| compound | symmetry | system | experiment | functional | result |
|---|---|---|---|---|---|
| BePd in contact with Ga2AsSb(001) | - | - | - | r2SCAN | specific interface energy γi 0.70 J/m2 |
| C11H12NO5P | P21, No. 4 | - | - | r²SCAN+rVV10 | energy above the convex hull 305 meV/atom; E_coh 4.88 eV atom⁻¹; density 1.60 g/cm³ |
| HgGa4Sb4Te | R3m, No. 160 | at 300 kelvin | - | r²SCAN+rVV10 | lattice thermal conductivity 3.2 W/m-K; κL (isotopically pure) 3.2 W/m-K; κL at 100 nm grain size 2.5 W/m-K; thermal diffusivity of the lattice 2.4 mm²/s; isochoric volumetric heat capacity 1.34 MJ/(m³ K); heat-capacity-weighted relative anharmonic linewidth (% of phonon frequency) 2.9 |
| NdMnSi2 | Cmcm | - | - | r2SCAN | bulk modulus B0 85 GPa |
| InS | P-3m1, No. 164 | - | InS (Pnnm): density = 5.18 g/cm³ | r²SCAN+rVV10 | density 4.63 g/cm³; decomposition energy (negative if stable) 20 meV/atom; E_coh 3.55 eV atom⁻¹ |
| PdAuNiSn2 | P3m1, No. 156 | biaxially strained by +0.5% in the (10-10) plane | - | HSE06 | D(E) averaged from about 0.2 eV below to about 0.2 eV above EF 0.270 states/eV per atom; total energy per atom referenced to zero strain 0.491 meV/atom; average in-plane stress (tensile positive) 0.783 GPa |
| Gd2Si0.125Ge0.875O5 | P21/c, No. 14 | randomly substituted solid solution | - | r2SCAN | mixing energy per atom (ΔE_mix) 1.8 meV/atom; regular-solution interaction parameter 0.134 eV per shared site; net spin magnetization 0.00 Bohr magnetons per atom; density 7.06 g/cm³; relative excess volume V^E/V_Vegard 0.0 % |
| Cu2ZnGeTe4 | I-42m | - | density = 6.067 g/cm³ (stannite, 300 K, X-ray) | r²SCAN+rVV10 | shear modulus 26.4 GPa; Young's modulus 68.6 GPa; transverse contraction ratio 0.30; density 6.01 g/cm³; bulk modulus 57.1 GPa; universal anisotropy index A^U 0.75 |